W vacancy in ScWN3 [P21/m] was studied in r²SCAN with HSE06 band edges (remark: further charges may be stable), where its unpaired electron number in the q = +2 state equals 0.00, its unpaired electron number in the q = 0 state equals 0.00 and its unpaired electron number in the q = -1 state equals 1.

Within r²SCAN, AlP (110) covered by Ag is found to have an interface energy per unit area of 1.07 J m-2.

A missing Mg atom (VMg) in Mg2OSe [Pmmn, #59] (site 2a at 0.25 0.25 0.17) was studied in r²SCAN with HSE06 band edges (remark: further charges may be stable), where its ZPL position for electron capture by a center of charge -1 equals 2.77 eV.

Sc5ZrSn3 [P63/mcm] was studied in r²SCAN, where its unscreened plasma frequency equals 2.64 eV, its square root of the mean-square Fermi velocity equals 3.09 ×10⁵ m/s, its figure of merit ρ_0λ equals 23.2 ×10⁻¹⁶ Ω m², its lowest free-carrier plasma energy equals 1.77 eV, its max. plasma freq. equals 3.83 eV and its electrical resistivity times electron mean free path (ρ·λ) for transport along the best axis equals 11.7 ×10⁻¹⁶ Ω m².